DFT results

According to r²SCAN+rVV10, the Pt(110)/BAs(110) interface has a d_min (film–substrate) of 2.10 Å and an interface dipole (ID) of 0.538 eV.
According to MS-B86bl, trigonal SbGa₃N₂P₂ [#156] has a calculated energy gap of 0.0 eV.
According to r²SCAN+rVV10, Fddd Sc2Te3(001) on P63/mmc AgAlO2(10-10) has a work of interfacial separation of 0.86 J/m², a d_min (film–substrate) of 1.99 Å and an interface dipole (ID) of 0.75 eV.
At the r²SCAN+rVV10 level, cubic SrGe₂S₅ [#227] shows a m*_DOS (electrons) of 3.0 mₑ, an effective density of states in the conduction band at room temperature of 1.3e+20 per cm³, a splitting between the lowest and second-lowest conduction bands of 0.02 eV, a hole effective mass of 0.99 mₑ, a valence-band density-of-states effective mass of 3.0 mₑ and a valence band effective density of states N_v at room temperature of 1.3e+20 per cm³.
According to LDA, cubic intermetallic LiMnAu₂ [#225] (++−− spin pattern) (remark: doubtful) has an energy difference ΔE with respect to the FM-initialised solution of 19.42 meV per Mn atom.
According to r²SCAN, the (111) face of tetragonal hafnium tantalum germanide (Hf₂TaGe₂) [#127] has an E_surf of 2.1 J/m².
At the r²SCAN level, orthorhombic NiAl (nickel monoaluminide) [#59] shows an electronic density of states near the Fermi level (within about 0.2 eV) of 0.470 states/eV per atom, a Fermi velocity averaged over the Fermi surface of 5.243 10⁵ m/s, a Drude plasma energy ħω_p averaged over directions of 5.688 eV and a ⟨ρλ⟩ (orientational average) of 9.151 10⁻¹⁶ Ω m².
At the PBEsol level, the (010) face of orthorhombic rubidium carbide (RbC) [#62] (9.4 Å thick film) shows a mean NN distance of 2.133 Å, a z_max − z_min of the slab's atomic positions of 7.983 Å and a minimum interatomic distance of 1.265 Å.
According to r²SCAN, orthorhombic yttrium nickel silicide (Y₃Ni₄Si₄) [#71] has an electronic density of states at the Fermi level N(E_F) of 0.54 per eV per atom.
According to r²SCAN, orthorhombic intermetallic NiIrCo₂ [#22] has an electronic density of states near the Fermi level (within about 0.4 eV) of 0.783 states/eV per atom, a DOS spin polarization near E_F of -42.25 %, a maximum zone-centre vibrational frequency of the computational cell of 256.9 cm-1, a largest on-site spin moment of 2.053 μ_B and a mixing energy relative to IrCo and NiCo in the I41/amd structure of -31.10 meV/atom.
At the vdW-DF-cx level, trigonal CuAgRbCsTe₂ [#156] (superlattice with 1/1 periodicity) shows an E_f of -0.6 eV atom⁻¹.
At the PBEsol level, monoclinic hafnium tin oxide (HfSnO₄) [#11] shows a V/N of 20 Å3/atom.